We ran GFN1-xTB (tight binding) on In6NP4As [#156] and found that its cell volume is 303.2 Å³ and its number of formula units Z is 1. We ran DFT (PBEsol) on Mo5Pt4 [#139] and found that its cell volume is 270.8 Å³ and its number of formula units Z is 2. We ran PET-OMat-S (machine-learned potential) on stannite-type Cu2HgGeS4 and found that its cell volume is 326.6 Å³ and its number of formula units Z is 2. When In2AlBP4 [#8] is calculated with r2SCAN meta-GGA, the cell volume is 327.6 Å³ and the number of formula units Z is 2. When VMo4GeSi2 [#140] is calculated with r2SCAN meta-GGA, the cell volume (32 atoms) is 454.7 Å³. When Zr2S [#194] is calculated with DFT-LDA, the cell volume is 116.0 Å³ and the number of formula units Z is 2. We ran r2SCAN meta-GGA on Mn12Ge4N3 [#83] and found that its cell volume is 251.4 Å³ and its number of formula units Z is 1. We ran HSE06 hybrid DFT on InGaS2 [#11] and found that its cell volume is 233.0 Å³ and its number of formula units Z is 2.